| Formula | Symmetry | Functional | Result |
|---|---|---|---|
| SnHg2Zn2S5 | Imm2, No. 44 | MACE-MPA-0 (machine-learned potential) | unit cell volume (20 atoms) 497.2 Å³; volume per atom 24.86 Å³ |
| BaZn2Sb2 | P-3m1, No. 164 | DFT-PBEsol | unit cell volume 140.2 Å³; number of atoms in the cell 5 |
| CaNi | R-3m | r²SCAN+rVV10 | unit cell volume (hexagonal axes) 292.0 Å³; number of formula units Z 6; volume per atom 24.33 Å³ |
| Zr6N6TeS2 | P-31m, No. 162 | hybrid DFT (HSE06) | unit cell volume (Z = 1) 227.9 Å³ |
| Ni4Au | C2/m, No. 12 | DFT (r2SCAN) | unit cell volume 120.2 Å³; number of formula units Z 2 |
| RhCu | P-6m2, No. 187 | DFT-PBE | unit cell volume 26.63 Å³; number of formula units Z 1; volume per atom 13.31 Å³ |
| SrLaAu3 | Cmcm, No. 63 | DFT (r2SCAN) | unit cell volume 537.6 Å³; number of formula units Z 4 |
| Ca3Pd2O7 | Cmc21, No. 36 | DFT (r2SCAN) | unit cell volume (48 atoms) 582.7 Å³ |
| HfNF | F-43m, No. 216 | DFT (r2SCAN) | unit cell volume 134.1 Å³; number of atoms in the cell 12 |
| Er5P4Se | R-3m, No. 166 | DFT (r2SCAN) | unit cell volume (hexagonal axes) 666.3 Å³; number of formula units Z 3; volume per atom 22.21 Å³ |
| Mg2Ti3GaO8 | R-3m, No. 166 | SevenNet-0 (machine-learned potential) | unit cell volume (hexagonal axes) 466.9 Å³; number of formula units Z 3 |
| CoTi2Ta3O12 | Cmm2, No. 35 | DFT (r2SCAN) | unit cell volume 402.8 Å³; number of formula units Z 2 |